With r²SCAN+D4, we obtain for ClF·HF (space group No. 4) a cell volume (8 atoms) of 148.8 Å³. Calculations on Ni13In9 (space group C2/m) with r²SCAN yield a volume of the unit cell of 637.6 Å³ and a number of atoms in the cell of 44. Calculations on AlGaNAs (space group No. 156) with WC yield a cell volume (4 atoms) of 64.40 Å³. With r²SCAN, we obtain for LaMnO3 (space group Imma) a unit cell volume (20 atoms) of 239.6 Å³. With r²SCAN, we obtain for W$_{4}$Ta (space group No. 87) a unit cell volume of 162.5 Å³ and a number of atoms in the cell of 10. Calculations on Be$_{2}$Ge$_{5}$N$_{8}$ (space group No. 31) with r²SCAN yield a volume of the conventional unit cell (30 atoms) of 313.8 Å³ and a volume per atom of 10.46 Å³. With GGA-PBE, we obtain for SiGe (space group No. 51) a volume of the conventional unit cell (4 atoms) of 88.45 Å³. Calculations on Pt$_{2}$MnW (space group No. 123) with r²SCAN yield a unit cell volume of 59.92 Å³ and a number of atoms in the cell of 4. With SOGGA, we obtain for PbSnSi$_{2}$O$_{8}$ (space group No. 10) a cell volume (Z = 1) of 123.8 Å³. Calculations on BiZnCaSrAs (space group No. 36) with r²SCAN+D3(BJ)-ATM yield a cell volume V of 550.7 Å³ and a number of formula units Z of 4. With r²SCAN, we obtain for Rh$_{6}$MoTa (space group No. 187) a volume of the unit cell (8 atoms) of 113.7 Å³ and a volume per atom of 14.21 Å³. With r²SCAN, we obtain for LaCaN$_{4}$ (space group No. 5) a unit cell volume (Z = 2) of 167.3 Å³. Calculations on La3AgO5 (space group Pbca) with r²SCAN yield a unit cell volume (Z = 8) of 1362 Å³ and a volume per atom of 18.91 Å³. With GGA-PBEsol, we obtain for W$_{2}$ZrNbC$_{4}$ (space group No. 10) a conventional cell volume of 87.36 Å³, a number of atoms in the cell of 8 and a volume per atom of 10.92 Å³. With vdW-DF3-opt2, we obtain for LaMg$_{2}$Sr (space group No. 123) a volume of the unit cell (4 atoms) of 130.8 Å³ and a volume per atom of 32.70 Å³. With MACE-MPA-0 (machine-learned potential), we obtain for AlSb$_{2}$O$_{4}$Br (space group No. 123) a unit cell volume of 120.2 Å³ and a number of atoms in the cell of 8. With r²SCAN+rVV10, we obtain for Na3C (space group P-3) a unit cell volume (56 atoms) of 1662 Å³. With mBEEF, we obtain for Co$_{3}$Pt$_{2}$Si$_{4}$ (space group No. 156) a unit-cell volume of 119.3 Å³ and a number of formula units Z of 1. Calculations on NaAgZn2In2S6 (space group Pm) with PET-MAD-S 1.6 (machine-learned potential) yield a unit-cell volume of 280.8 Å³ and a number of formula units Z of 1. With r²SCAN, we obtain for Al$_{3}$Cu$_{2}$CoHfScLi (space group No. 6) a cell volume (9 atoms) of 136.7 Å³. Calculations on FrNa2AsSe4 (space group I-42m) with PET-MAD-S 1.6 (machine-learned potential) yield a unit cell volume of 536.6 Å³ and a number of atoms in the cell of 16. Calculations on Hf3Zr3Ta2N2 (space group Fmmm) with GGA-PBEsol yield a unit cell volume of 694.4 Å³ and a number of formula units Z of 4. Calculations on Y2ScGaN4 (space group C2/m) with PET-OMat-S (machine-learned potential) yield a unit cell volume of 414.0 Å³ and a number of formula units Z of 4. With r²SCAN, we obtain for Ag$_{4}$Sr (space group No. 139) a cell volume (Z = 2) of 231.1 Å³ and a volume per atom of 23.11 Å³.